Ti10Cs3O10N5 in C2/m was studied in r²SCAN, where its unit cell volume (Z = 2) equals 736.4 Å³ and its volume per atom equals 13.15 Å³. V2HfS4Se2 in P-3m1 was studied in vdW-DF, where its cell volume V (Z = 1) equals 201.1 Å³ and its volume per atom equals 22.35 Å³. SnThI6 in P-31c was studied in r2SCAN+rVV10, where its unit cell volume equals 717.3 Å³ and its number of formula units Z equals 2. Within GGA-PBE, ZnMgHg2Cd6Te10 in Pm is found to have a volume of the conventional unit cell of 709.6 Å³, a number of formula units Z of 1 and a volume per atom of 35.48 Å³. platinum(II) sulfide in P42/mmc was studied in GGA-PBEsol, where its volume of the conventional unit cell equals 73.27 Å³ and its number of formula units Z equals 2. Within GGA-PBEsol, CuAg2Se in C2/m is found to have a cell volume V of 276.4 Å³ and a number of formula units Z of 4. Within PET-OMat-S (machine-learned potential), Ga3Al3P5Sb in P3m1 is found to have a volume of the conventional unit cell (Z = 1) of 266.7 Å³ and a volume per atom of 22.23 Å³. TiAl2Ge in I4/mmm was studied in LDA, where its unit cell volume equals 119.6 Å³ and its number of formula units Z equals 2. Within SevenNet-0 (machine-learned potential), Al4NiCo5Ti2 in I4/mmm is found to have a unit cell volume (24 atoms) of 295.6 Å³ and a volume per atom of 12.32 Å³. Within PBE0, Au2Zr in I4/mmm is found to have a unit cell volume (6 atoms) of 112.0 Å³. Within r²SCAN, B2 RhGa in Pm-3m is found to have a volume of the unit cell (Z = 1) of 27.14 Å³. Mo4Ta3 in I4/mmm was studied in PET-MAD-S 1.6 (machine-learned potential), where its volume of the unit cell (14 atoms) equals 233.0 Å³ and its volume per atom equals 16.64 Å³.